Calculated properties

Compound, Symmetry, Method, Change in cohesive energy on going from DFT to diffusion QMC [eV/atom]
Sc2S3, C2/m, "diffusion Monte Carlo on cohesion (with LDA's fixed nodes, against r²SCAN+rVV10)", -0.30